Simulation summary

PBEsol gives CuCoCaSi2 (I-4m2, No. 119) a B0 of 113 GPa.
r²SCAN predicts that Nb3AsTe3 (P6_3/m, No. 176) has an ε2^inter(0.5 eV) of 32, an ε2^inter(0.75 eV) of 24, an ε2^inter(1 eV) of 19, an ε2^inter(1.25 eV) of 21, an ε2^inter(1.5 eV) of 21 and an ε2^inter(2 eV) of 11.
HSE06 gives cubic nickel(II) oxide a frequency of the highest optical mode at Γ with LO–TO splitting of 590 cm^-1 and a LO(Γ) frequency of 590 cm^-1. Measurements on it find a zone-centre LO phonon of 580 cm⁻¹.
r2SCAN shifted to the HSE06 gap predicts that K5Mo4O14F (C2/c) has a n(0) of 1.83, a high-frequency dielectric constant of 3.37, a RI at 589 nm of 1.87, a static electronic birefringence of 0.083, a birefringence at 589 nm of 0.093 and an Abbe number Vd of 30.
r2SCAN+rVV10 predicts that Zr3Se2 (I4/mmm, No. 139) has a lattice strain on going from bulk to free-standing monolayer of -0.5 %, a bulk interlayer spacing of 8.23 angstrom and a d_min (interlayer, atom to atom) of 3.54 angstrom.
r²SCAN predicts that the (0001) surface of Zr4C2TeSe (P-6m2) (ending in half a plane of Te over Zr) has a tensile surface stress τ averaged over in-plane directions of 3.7 N/m.
r2SCAN+U shifted to the HSE06 gap predicts that NpFeHgO6 (P4_2nm, No. 102) has a theoretical optical absorption onset relative to Eg of 0.03 eV, a threshold energy for direct absorption of 10 per micrometer of 2.80 eV, a direct absorption coefficient at 589 nm of 1.5 per μm and an ideal solar conversion efficiency of a 0.5 micron thick PV cell without phonon-assisted absorption of 20.0 %.
r2SCAN+U predicts that Na3VSiO7B (P2_1/m, No. 11) has a number of electrons in occupied 2p states per O atom of 5.1 and a band center ε_2p − E_VBM of occupied O states of -3.46 eV.
r²SCAN gives GaRu2Y3 (P4/mmm, No. 123) a (ρλ)_max (worst transport axis) of 18.2 ×10⁻¹⁶ Ω m².
r²SCAN predicts that CuY4C2S (P-6m2, No. 187) has an absorption cross section per unit volume of a small sphere in water from 400 to 700 nm of 16 μm²/μm³ and an absorption cross section per unit volume of a small sphere in water from 700 to 1350 nm of 3.5 μm²/μm³.
r2SCAN+rVV10 predicts that NpTlK2Cl6 (P2_1/c, No. 14) has a magnitude of the spin contribution to the neptunium magnetic moment in the presence of SOC of 3.55 μB and a total spin moment (SOC included) of 3.88 μB per formula unit.
r²SCAN gives WPt2 (Immm) a density of states within about 0.4 eV of the Fermi energy of 0.496 states/eV per atom.
r²SCAN predicts that AuEr2 (Pnma, No. 62) has an ε2^inter(0.5 eV) of 44, an ε2^inter(0.75 eV) of 28, an ε2^inter(1 eV) of 23, an ε2^inter(1.25 eV) of 25, an ε2^inter(1.5 eV) of 21 and an ε2^inter(2 eV) of 19.
r2SCAN+rVV10 with HSE06 band edges predicts that interstitial S in HgCd2S3 (Cmc21) (in the growth that favours it most) has a charge-state +2 formation energy (EF at the VB maximum) of 0.37 eV, a charge-state +1 formation energy (EF at the VB maximum) of 0.77 eV, a charge-state 0 formation energy (EF at the VB maximum) of 1.33 eV, a charge-state -1 formation energy (EF at the VB maximum) of 3.62 eV and a charge-state -2 formation energy (EF at the VB maximum) of 5.52 eV.
r2SCAN+rVV10 predicts that the (001) surface of Sr3Al2As4 (C2/c) has a specific surface energy of 0.78 J m-2.
r²SCAN gives K2Ag2GeS4 (Fddd) a formation energy per atom of -0.80 eV per atom.